Simulation summary

HNiO2 in Cmcm, orthorhombic was studied in r²SCAN, where its volume of the unit cell (Z = 4) equals 122.6 Å³. Within r²SCAN, MgIrZn2 in Fmmm, orthorhombic is found to have a unit cell volume (Z = 4) of 229.1 Å³ and a volume per atom of 14.32 Å³.